Computed values

Q: What does HSE give for the (110) NdP₅ surface in P2₁/m (top layer half a plane of P, then P and P, from the bulk band edges) (remark: 4f levels left out)?
A: The surface electron affinity is 4.6 eV.

Task: estimate the r²SCAN result for CaGe₃ in R3̄m.
Answer: absorption cross section per unit volume of a small sphere in water from 400 to 700 nm 12 μm²/μm³ and absorption cross section per unit volume of a small sphere in water from 700 to 1350 nm 2.8 μm²/μm³

Task: estimate the strained cells' stresses (r²SCAN+rVV10) result for Ag₂Te₁₇ in C2 (temperature: 600, bands: hse06, carriers: electrons, doping: 19).
Answer: longitudinal elastic constant c_l (input to AMSET) 46 GPa

Task: estimate the r²SCAN result for TiV3W4 in Pmmm.
Answer: calculated E_gap with SO coupling 0.00 eV

Task: estimate the r²SCAN+U result for Mn(SO₂)₂(AsF₆)₂ in Fdd2.
Answer: EFG V_zz (Mn) -1.55 ×10²¹ V/m², EFG asymmetry parameter η at the Mn site 0.93, Mn quadrupolar coupling magnitude 12.4 MHz, highest nuclear quadrupole resonance frequency of manganese 3.31 MHz, EFG V_zz (As) -5.32 ×10²¹ V/m² and EFG asymmetry parameter η at the As site 0.41

Q: What does r²SCAN+rVV10 give for SrAg₂SiSe₄ in I222?
A: The m_e* along a is 0.15 m_0, the b-axis electron effective mass is 0.25 m_0 and the c-axis electron effective mass is 0.38 m_0.

Task: estimate the r²SCAN result for the (001) BaNd₂CoS₅ surface in I4/mcm (top layer half a plane of S, then BaCo, from the bulk band edges) (remark: 4f levels left out).
Answer: surface electron affinity 5.0 eV

Task: estimate the r²SCAN result for Y₄AsP₂S in P2/m (remark: metallic, and in good metals electrons carry most of the heat).
Answer: electronic part of the thermal conductivity at 300 K derived from the electrical resistivity via the W–F law 45 W/m·K, B/G ratio 1.43, longitudinal sound velocity v_L 6.06 km s⁻¹, transverse sound velocity 3.65 km s⁻¹, average sound velocity 4.03 km s⁻¹, Debye temperature θ_D 423 K and minimum lattice thermal conductivity 0.92 W/m·K